First-principles data

Crystal, Symmetry, Theory, Result
BaAg3Ga2, P6/mmm, r²SCAN, real dielectric function ε_1(633 nm) -15; imaginary permittivity ε″ at 633 nm 17
hexagonal Y5Sb3S, P63/mcm, r2SCAN+rVV10, cell volume per atom 25.1 Å^3/atom
As2S5, Fdd2, diffusion Monte Carlo on cohesion (with LDA's fixed nodes), DMC cohesive energy 3.00 eV/atom
trigonal ruthenium tungsten aluminum nitride (RuW2AlN4), P3m1, r²SCAN, cell volume per atom 11.4 Å^3/atom